With DFT (r2SCAN), we obtain for η-AuSn4 [Ccce] (+3.6% uniaxial strain along [100]) a calculated band gap of 0.00 eV.

With HISS, we obtain for IrCo2PtAl4 [R-3m] a calculated band gap of 0.00 eV.

With hybrid DFT (HSE06), we obtain for ordered W0.5Mo0.5Ni [Pm] a calculated band gap of 0.00 eV.

With hybrid DFT (HSE06), we obtain for the sodium calcium vanadium fluoride NaCaVF6 [P4_2nm] a calculated band gap of 3.71 eV.

Calculations on the barium yttrium oxide Ba2Y2O5 [C2/m] ([100] axis strained uniaxially by -1.5%) with DFT (PBEsol) yield a calculated band gap of 2.82 eV.

Calculations on the aluminum molybdenum oxide AlMoO3 [R-3] with hybrid DFT (HSE06) yield a calculated band gap of 2.89 eV.

Calculations on Co2LaSbAs [Fmm2] with HSE12s (remark: doubtful: it relaxed to a cell whose proportions differ from the given one's by over 8%) yield a calculated band gap of 0.00 eV.

Calculations on the rubidium dysprosium copper sulfide Rb2Dy4Cu4S9 [C2/m] with DFT (r2SCAN) (remark: 4f levels left out) yield a calculated band gap of 1.09 eV.

With hybrid DFT (HSE06), we obtain for the manganese rhodium tin oxide MnRhSnO6 [P4_2nm] a calculated band gap of 1.56 eV.

Calculations on BaSi6N8O [Imm2] with DFT (r2SCAN) yield a calculated band gap of 4.79 eV.

With hybrid DFT (HSE06), we obtain for the rubidium silver thorium oxide Rb2Ag2ThO4 [C2/m] (at the lattice parameters of Rb2Na2ThO4) a calculated band gap of 2.49 eV.

With r2SCAN+rVV10, we obtain for Pb2Rb2Te2S [C2/m] a calculated band gap of 1.22 eV.

With hybrid DFT (HSE06), we obtain for the rubidium cerium indium sulfide Rb4Ce3InS8 [R-3m] a calculated band gap of 1.63 eV.

With hybrid DFT (HSE06), we obtain for BaCeO3 (barium cerium oxide) [Imma] a calculated band gap of 4.12 eV. In experiments on BaCeO3 (Pnma), the optical gap is 3.1 eV (powder, onset of absorption edge, air-annealed, optical transmission).

With hybrid DFT (HSE06), we obtain for the magnesium cadmium zinc telluride MgCdZn2Te4 [I-42m] a calculated band gap of 2.18 eV.

Calculations on the silver lithium indium selenide AgLiIn2Se4 [I-4] with DFT (LDA) yield a calculated band gap of 0.65 eV.

Calculations on ordered ZnS0.5Te0.5 [P3m1] with mBJ yield a calculated band gap of 1.68 eV. In the lab, ZnS0.5Te0.5 (alloy) shows a band gap of 2.36 eV.

Calculations on the rubidium terbium selenide RbTbSe2 [R-3m] (structure from r2SCAN with the rVV10 vdW correction) with G₀W₀@HSE06 (remark: 4f levels left out) yield a calculated band gap of 3.68 eV.

Calculations on the rubidium copper protactinium sulfide RbCuPaS3 [Cmcm] with hybrid DFT (HSE06) yield a calculated band gap of 2.03 eV.

With hybrid DFT (HSE06), we obtain for Ta3Zr5Ba3LiO21 [Cmc2_1] a calculated band gap of 4.72 eV.

Calculations on Au2GeSb [R3m] with WC yield a calculated band gap of 0.00 eV.

Calculations on the lithium terbium bismuth selenide Li4Tb3BiSe8 [R-3m] with DFT (r2SCAN) (remark: 4f levels left out) yield a calculated band gap of 2.24 eV.

Calculations on SrV2O6 (strontium metavanadate) [Pnma] with GW (G₀W₀@r2SCAN) yield a calculated band gap of 4.75 eV.

With LC-ωPBE, we obtain for AgTe [Pnma] (on the r2SCAN+rVV10 structure) a calculated band gap of 4.81 eV. In the lab, AgTe (Pnma) shows a band gap of 0.73 eV (orthorhombic).

With DFT (r2SCAN), we obtain for the scandium hafnium oxide Sc2Hf4O11 [Amm2] a calculated band gap of 3.80 eV.

Calculations on In2Hf2O7 [C2/m] with hybrid DFT (HSE06) yield a calculated band gap of 4.27 eV.

Calculations on the rubidium sodium bismuth chloride Rb2NaBiCl6 [P2_1/c] with hybrid DFT (HSE06) yield a calculated band gap of 4.83 eV.

Calculations on Ba3Ta2MoO9 [P-3m1] with hybrid DFT (HSE06) yield a calculated band gap of 0.00 eV.

Calculations on MoO3 [Cmcm] (+2% uniaxial strain along [100]) with DFT (LDA) yield a calculated band gap of 0.00 eV. Experimentally, unstrained MoO3 (Pnma) has a band gap of 2.9 eV (direct).

Calculations on CaCoO3 [P-1] with hybrid DFT (HSE06) yield a calculated band gap of 2.81 eV.

With hybrid DFT (HSE06), we obtain for the rubidium sodium thorium chloride RbNaThCl6 [P-31c] a calculated band gap of 6.81 eV.

With DFT (LDA), we obtain for Ca3Ag2Zn7 intermetallic [R-3m] a calculated band gap of 0.00 eV.